Ba9NiCu2Si15 [P-62m] by r2SCAN meta-GGA → total magnetic moment per formula unit 0.00 μB
Mg1 O7 S2 [P-1] by HSE06 hybrid DFT → magnetic moment 0.00 μB per formula unit
EuCu2Ge2 [Fmmm] by GGA-PBEsol (remark: another spin order may be lower) → total spin moment 6.71 μB per formula unit
WNiSi [Cmcm] by r2SCAN meta-GGA → magnetic moment 0.00 μB per formula unit
O3 Sr1 Te1 [P2₁/c] by r²SCAN+rVV10 → net moment 0.00 μB/formula unit
F2 O7 Ru2 Sr3 [P2/c] by r2SCAN meta-GGA → magnetic moment per formula unit 0.00 μB
ScOsSi [P-62m] by r2SCAN meta-GGA → magnetic moment per formula unit 0.00 μB
Co3 Mn4 Ni1 [Im-3m] by HSE06 hybrid DFT → magnetic moment 20.23 μB/formula unit
As8 Co1 Fe1 Mn2 [C2/m] by rVV10 (remark: another spin order may be lower) → net magnetic moment 1.97 μB/formula unit
Ga2 Ir1 O5 [C2/c] by r²SCAN+rVV10 → total spin moment per formula unit 0.00 μB
Hf2Zr2C3 [C2/m] by r2SCAN meta-GGA → magnetic moment 0.00 μB per formula unit
Br2 F1 Pd1 [C2] by r²SCAN+rVV10 → total magnetic moment per formula unit 0.00 μB
I1 O4 Sc2 Tm1 [P4/mmm] by r2SCAN meta-GGA (remark: another spin order may be lower) → total spin moment 2.0 μB/formula unit
TiGeMoO6 [P-1] by r²SCAN+U → magnetic moment 0.00 μB/formula unit
O7 Pr3 U1 [Cmcm] by HSE06 hybrid DFT (remark: 4f moments left out; the magnetic order is undecided) → magnetic moment per formula unit 1.00 μB
YZnGaO4 [P4/nbm] by r2SCAN meta-GGA → magnetic moment 0.00 μB per formula unit
As2 Cu1 Fe1 Na2 [Ibam] by r²SCAN+rVV10 → net magnetic moment 0.00 μB/formula unit
K1 Pu1 Se1 Te1 [R3m] by r²SCAN+rVV10 → net magnetic moment 5.0 μB/formula unit
Hg2 P10 Sn5 Zn3 [Fdd2] by r²SCAN+rVV10 → total magnetic moment per formula unit 0.00 μB
Ba1 Bi2 Rh2 [I4/mmm] by r²SCAN+rVV10 (remark: the magnetic order is undecided) → total magnetic moment 0.9 μB per formula unit
I1 N1 O1 Pr2 [I-4m2] by r2SCAN meta-GGA (remark: 4f moments left out) → net moment 0.00 μB per formula unit
Co1 Pd1 Pt2 [P4/mmm] by GGA-PBEsol → net moment 2.94 μB/formula unit
Cu2 S4 Si1 Sn1 [P3₁21] by r²SCAN+rVV10 → total spin moment 0.00 μB per formula unit
BaAc4NiS4 [Cmcm] by GGA-PBEsol → total spin moment 0.00 μB per formula unit
V2FePt5 [P-4m2] by DFT-LDA (remark: doubtful; another spin order may be lower) → net magnetic moment 1.19 μB per formula unit
Cs1 F1 Pb2 S2 [Cm] by r2SCAN meta-GGA → net magnetic moment 0.00 μB/formula unit
alpha-KrF2 [I4/mmm] by r²SCAN+rVV10 → net moment 0.00 μB per formula unit
Ca1 N2 Ni1 [Pm] by r2SCAN meta-GGA → net magnetic moment 0.00 μB per formula unit
VPtSe4 [P2/m] by DFT-LDA (remark: another spin order may be lower) → net moment 1.20 μB/formula unit
Mo1 Nb1 O5 [Amm2] by GGA-PBEsol (remark: another spin order may be lower) → magnetic moment 0.60 μB per formula unit
N4 Pu1 Sr3 [Fmm2] by r2SCAN meta-GGA → net magnetic moment 2.0 μB per formula unit
V2GaCl6 [C2/m] by r²SCAN+rVV10 (remark: other calculations of this phase find no net moment) → total spin moment 5.00 μB/formula unit